DFT results

Formula, Space group, Case, Theory, Remark, Result
LaRhPtAs₂, P4/nmm, -, r²SCAN, -, states at Fermi level with spin-orbit coupling 0.32 per eV per atom
NiRu₂Ir₉, P4/mmm, -, r²SCAN, -, states at the Fermi level per eV per atom of its element (Ni 3d) 1.04; states at the Fermi level per eV per atom of its element (Ru 4d) 0.88; states at the Fermi level per eV per atom of its element (Ir 5d) 0.76
CaBiSe2Br, C2/m, -, r²SCAN, -, electron effective mass 0.32 m_e
Ag2HgSiTe4, I-42m, "(112) surface, ending in Te over Ag2HgSi and, on the other side, ending in 2 Te over Te", r2SCAN+rVV10, -, mean surface energy 0.44 J/m²; mean tensile surface stress averaged over directions -0.1 N/m
I41/a BaWO4(101) on I41/amd TiO2(101), -, -, r2SCAN+rVV10, -, work of separation 0.91 J/m²; shortest distance across 2.22 Å; interface dipole -2.63 eV
C40 CrSi₂, -, "Pt-for-Si substitution, sublattice concentration 1/18", DD-r2SCANH, "doubtful: the moment doesn't fit the electron count, so bands are partly filled on this k-mesh", calculated gap between filled and empty levels 0.000 eV; net spin moment of the cell 2.248 μB; largest spin moment on one atom 0.773 μB
MgNH, P6/m, "Si on N's site, site 6k at 0.08 0.35 0.5", r2SCAN with HSE06 band edges, further charges may be stable, transition level above valence band (+3/+1) 1.72 eV; transition level below conduction band (+3/+1) 1.79 eV; transition level above valence band (+1/0) 1.89 eV; transition level below conduction band (+1/0) 1.62 eV; transition level above valence band (0/-1) 2.85 eV; transition level below conduction band (0/-1) 0.66 eV
Sr2Ca2SbBiO, I4mm, "(100) surface, 9.5 Å film", HISS+SOC, -, surface ionization energy 2.75 eV
C₂H₄N₂S₂, P2₁/c, -, HSE06+D3, -, electron effective mass 1.21 m_e
MgCdZn₂S₄, P4̄2m, constrained to the MgCdZn₂Se₄ lattice, mBJ, -, calculated band gap 3.11 eV
Cu13O7, P-1, -, r2SCAN+U+rVV10, -, magnetic moment 0.00 μB/atom
Ta₀.₅Ti₁.₅AlC, P6₃/mmc, substitutionally disordered alloy, r²SCAN, -, volume 13.9 Å³/atom
ScBrCl2, P1, -, r2SCAN0, -, calculated band gap 5.58 eV
NbW₄, C2/m, -, r2SCAN+rVV10, -, volume 16.1 Å³/atom
Hf₃Pt₄Bi₂Sb₂, I4̄2m, -, HSE06 + SOC, -, "undoped Seebeck coefficient (a, 600 K) -187 μV/K; undoped Seebeck coefficient (a, 900 K) -143 μV/K; undoped Seebeck coefficient (c, 600 K) -54 μV/K; undoped Seebeck coefficient (c, 900 K) 26 μV/K"
ScPtSi₃, P2/m, -, r²SCAN, "metallic, and in good metals electrons carry most of the heat", bulk over shear modulus 2.15; longitudinal sound speed 5.79 km/s; transverse sound speed 3.10 km/s; mean sound speed 3.47 km/s; Debye temperature 403 K; minimum lattice thermal conductivity 1.0 W/(m K)